At the HSEsol level, orthorhombic CuNa₂As (Cmcm, orthorhombic) shows a magnetization M of 0.00 μB per atom.
According to DFT-r2SCAN, trigonal Al₃O₄ (P-3, trigonal) has a mass density of 3.84 g/cc, an energy relative to competing phases of 89 meV/atom, a cohesive energy Ec of 6.22 eV/atom and a Fermi-level density of states of 0.04 per eV per atom.
According to the study of a defect (r2SCAN+rVV10, along one configuration coordinate), a Fe-for-Cd substitution in monoclinic SnCdAg₂SeS₃ (Cm, monoclinic) has a FWHM of the defect emission band at room temperature of 0.19 eV.
According to DFT-HSE06, tetragonal BaCa₄Te₅ (I4/mmm, tetragonal) has a calculated band-gap energy of 2.20 eV.
According to r2SCAN+rVV10, Ta8WOsSb2 (Pmm2) has a mass density of 16.29 g/cc and a Fermi-level density of states of 0.606 per eV per atom.
At the DFT-r2SCAN level, rhombohedral Sc₈P₃NSe₃ (R-3m, rhombohedral) shows an imaginary part of the interband dielectric function at 3 eV of 8.5 and an imaginary part of the interband dielectric function at 5 eV of 7.9.
According to DFT-PBEsol, Ba2SrCl6 (P-62m) (+4.5% shear strain between [1-100] and [0001]) has a lowest Γ-point phonon frequency excluding acoustic modes (imaginary reported as negative) of 54.49 1/cm, an average electronic part of the relative permittivity of 3.433 and a long-wavelength refractive index n∞ averaged over polarisation directions of 1.853.
According to r2SCAN+rVV10 with HSE06 band edges, zirconium silicon selenide (001) [P4/nmm] deposited on NaHoS₂(10-14) [R-3m] (remark: this method failed a lab check: a barrier's change between two metals on one substrate; 4f levels left out) has a Schottky barrier height for electrons of 2.27 eV and a Schottky barrier height for holes of 0.84 eV.